Task: estimate the r²SCAN result for LaWN2 (P4/mmm).
Answer: cell volume (4 atoms) 57.59 Å³ and volume per atom 14.40 Å³

Q: What does r²SCAN give for orthorhombic Cu2CdSiSeS3 (Pmn2_1)?
A: The cell volume is 317.4 Å³ and the number of atoms in the cell is 16.

Q: What does r²SCAN+rVV10 give for monoclinic GdIBr2 (C2/m)?
A: The cell volume (Z = 4) is 612.3 Å³.

Q: What does rev-vdW-DF2 give for rhombohedral CaCl2 (R-3m)?
A: The cell volume (hexagonal axes, 9 atoms) is 245.7 Å³ and the volume per atom is 27.30 Å³.

Task: estimate the r²SCAN+rVV10 result for monoclinic C5NCl5 (Pc).
Answer: cell volume 393.6 Å³, number of atoms in the cell 22 and volume per atom 17.89 Å³

Task: estimate the r²SCAN result for orthorhombic Ag2Au4Sn (Cmmm).
Answer: cell volume 279.7 Å³ and number of atoms in the cell 14

Q: What does r²SCAN+rVV10 give for CuMgAlTe3 (Cc)?
A: The cell volume (24 atoms) is 697.4 Å³ and the volume per atom is 29.06 Å³.

Task: estimate the r²SCAN+U result for NiMnSc2O6 (R3).
Answer: cell volume (hexagonal axes) 316.2 Å³, number of atoms in the cell 30 and volume per atom 10.54 Å³

Q: What does r²SCAN give for Pt2Ag7Au2 (C2/m)?
A: The cell volume (Z = 2) is 387.6 Å³.

Task: estimate the LDA result for monoclinic Sr2Sn4Te5S (C2/m).
Answer: cell volume 746.2 Å³ and number of formula units Z 2

Task: estimate the MACE-MPA-0 (machine-learned potential) result for rhombohedral Pb2HfZrO6 (R-3).
Answer: cell volume (hexagonal axes) 432.7 Å³ and number of formula units Z 3

Task: estimate the MACE-MPA-0 (machine-learned potential) result for tetragonal Sr2YCu3O6 (P4/mmm).
Answer: cell volume (12 atoms) 171.1 Å³

Q: What does GGA-PBEsol give for hexagonal BaZrAs2 (P6_3/mmc)?
A: The cell volume is 206.1 Å³ and the number of formula units Z is 2.

Q: What does MACE-MPA-0 (machine-learned potential) give for orthorhombic MoIrCoNi (Pmmm)?
A: The cell volume is 51.59 Å³ and the number of atoms in the cell is 4.

Task: estimate the r²SCAN+rVV10 result for GeTaS4 (C2/m).
Answer: cell volume 552.2 Å³ and number of formula units Z 4

Q: What does r²SCAN give for Ag2ZnF8 (P21/c)?
A: The cell volume is 295.0 Å³ and the number of formula units Z is 2.

Q: What does r²SCAN give for orthorhombic GaAlO3 (Pmn2_1)?
A: The cell volume (Z = 2) is 139.8 Å³ and the volume per atom is 13.98 Å³.

Task: estimate the PBEsol+D3(BJ) result for tetragonal Ca2LaCP (P4mm).
Answer: cell volume 117.1 Å³ and number of atoms in the cell 5

Q: What does rev-vdW-DF2 give for trigonal ZrHf2S6 (P-31m)?
A: The cell volume (Z = 1) is 198.9 Å³.

Q: What does rMS-RPBEl give for monoclinic Mg2ZnCd3Se3Te3 (Cm)?
A: The cell volume (24 atoms) is 739.5 Å³.

Task: estimate the MACE-MPA-0 (machine-learned potential) result for cubic LiCrRu2 (Fm-3m).
Answer: cell volume 196.8 Å³, number of atoms in the cell 16 and volume per atom 12.30 Å³

Task: estimate the TM result for delafossite PdCoO2.
Answer: cell volume (hexagonal axes, Z = 3) 123.6 Å³ and volume per atom 10.30 Å³

Q: What does r²SCAN+rVV10 give for monoclinic ZnSbN (Cm)?
A: The cell volume (Z = 4) is 280.0 Å³.

Task: estimate the optB88-vdW result for rhombohedral PdCu2In2 (R-3m).
Answer: cell volume (hexagonal axes, 15 atoms) 257.7 Å³

Q: What does r²SCAN give for monoclinic Ta2Se3 (P2_1/m)?
A: The cell volume (Z = 2) is 203.4 Å³ and the volume per atom is 20.34 Å³.

Task: estimate the r²SCAN+rVV10 result for trigonal GeW6Mo12Se36 (P-3m1).
Answer: cell volume (Z = 1) 1163 Å³

Q: What does GGA-PBEsol give for MgCd4S2Se3 (R3m)?
A: The cell volume (hexagonal axes, 30 atoms) is 789.0 Å³ and the volume per atom is 26.30 Å³.

Task: estimate the MACE-MPA-0 (machine-learned potential) result for orthorhombic Ta3NbRu4 (Pmmm).
Answer: cell volume 129.5 Å³, number of atoms in the cell 8 and volume per atom 16.19 Å³

Q: What does r²SCAN+rVV10 give for monoclinic KTlWO4 (C2/m)?
A: The cell volume is 515.5 Å³ and the number of formula units Z is 4.

Task: estimate the SevenNet-l3i5 (machine-learned potential) result for orthorhombic ZrSe2 (Pca2_1).
Answer: cell volume 283.0 Å³ and number of atoms in the cell 12

Task: estimate the GGA-PBEsol result for rhombohedral CdSnSeTe (R3m).
Answer: cell volume (hexagonal axes) 319.2 Å³, number of formula units Z 3 and volume per atom 26.60 Å³

Q: What does r²SCAN give for rhombohedral Lu2C3N6 (R-3c)?
A: The cell volume (hexagonal axes) is 1003 Å³, the number of atoms in the cell is 66 and the volume per atom is 15.19 Å³.